CoNbZrLi (Pmm2); SevenNet-l3i5 (machine-learned potential) (remark: doubtful: it relaxed to a cell whose proportions differ from the given one's by over 8%); cell volume V (8 atoms): 133.7 Å³
SnPbTe2 (P4/mmm); DFT-LDA; cell volume V (4 atoms): 126.7 Å³
Mg2SiGeBi4 (I-4); r²SCAN+rVV10; cell volume V: 532.9 Å³; number of formula units Z: 2
Mn2Sb3O10 (C2/m); r²SCAN+rVV10; cell volume V (Z = 2): 346.8 Å³
CuHf2Ge (P4/mmm); MACE-MPA-0 (machine-learned potential); cell volume V (Z = 1): 69.18 Å³; volume per atom: 17.29 Å³
AuY2O2 (I4/mmm); DFT (PBEsol); cell volume V (10 atoms): 173.1 Å³
Ni2CoGe6 (Immm); DFT (PBEsol); cell volume V (18 atoms): 268.2 Å³
nickel(IV) oxide (Pnnm); DFT (r2SCAN); cell volume V (Z = 6): 165.8 Å³
HfSe4 (P21/m); rev-vdW-DF2; cell volume V: 256.5 Å³; number of atoms in the cell: 10
HgBiO2Cl (P21/m); r²SCAN+rVV10; cell volume V (Z = 2): 192.1 Å³
Zn2P2Se6 (C2/m); HSE06+D3; cell volume V: 436.0 Å³; number of atoms in the cell: 20; volume per atom: 21.80 Å³
Al4NiPt3 (R3); DFT (PBEsol); cell volume V (hexagonal axes, 24 atoms): 333.5 Å³; volume per atom: 13.90 Å³
Al2GaFe3 (P4/mmm); AM05 (remark: doubtful: the cell isn't fully relaxed); cell volume V (6 atoms): 69.33 Å³; volume per atom: 11.56 Å³
Zr2Mn3Al (R-3m); DFT (r2SCAN); cell volume V (hexagonal axes): 304.9 Å³; number of atoms in the cell: 18
Zn3Au4Ti (I41/amd); DFT (PBEsol); cell volume V (32 atoms): 501.5 Å³; volume per atom: 15.67 Å³
Heusler GaRu2V; HISS; cell volume V (Z = 4): 208.0 Å³; volume per atom: 13.00 Å³
CuAu-ordered InGaSb2 (P-4m2); PET-OMAD-S (machine-learned potential); cell volume V (4 atoms): 126.0 Å³
Rb2LaBiS4 (P2/m); vdW-DF3-opt1; cell volume V (8 atoms): 231.7 Å³
GeSi3 (R3m); DFT (PBEsol); cell volume V (hexagonal axes, 24 atoms): 495.5 Å³; volume per atom: 20.65 Å³
W2Ca3Si3O12 (Ia-3d); r²SCAN+U; cell volume V (160 atoms): 1862 Å³; volume per atom: 11.64 Å³
Mg3MoO6 (R3); optB88-vdW; cell volume V (hexagonal axes, Z = 3): 324.9 Å³
MgFeCo2 (P4/mmm); DFT (PBEsol); cell volume V (4 atoms): 48.36 Å³
C14H12B2F8N2O2 (P21/c); r²SCAN+rVV10; cell volume V: 762.4 Å³; number of formula units Z: 2; volume per atom: 9.530 Å³
stannite-type copper zinc tin sulphide; DFT-LDA; cell volume V: 307.1 Å³; number of atoms in the cell: 16
In4SrBa3P4 (I4mm); hybrid DFT (HSE06); cell volume V: 776.3 Å³; number of formula units Z: 2
VInBa2O6 (P4mm); r²SCAN+rVV10; cell volume V (10 atoms): 136.4 Å³
Au2AgY (I4/mmm); DFT (r2SCAN); cell volume V: 161.8 Å³; number of atoms in the cell: 8
ZrHfI8 (P2/c); DFT (r2SCAN); cell volume V: 877.6 Å³; number of formula units Z: 2
Pd2Ge3Si (Aem2); DFT (r2SCAN); cell volume V: 406.7 Å³; number of formula units Z: 4
PdAu2 (I4/mmm); SevenNet-0 (machine-learned potential); cell volume V: 103.4 Å³; number of atoms in the cell: 6; volume per atom: 17.24 Å³
Na3HCl2 (P-3m1); hybrid DFT (HSE06); cell volume V (Z = 1): 120.5 Å³
ZnAsInS4 (Imma); DFT (r2SCAN); cell volume V (Z = 4): 588.6 Å³; volume per atom: 21.02 Å³